DFT results

1. Ga$_{4}$As$_{3}$N (P$\bar{4}$3m, no. 215): WC (remark: doubtful: it includes the strain energy of another functional's geometry) energy of mixing from GaAs and GaN in the F-43m structure 202.7 meV/atom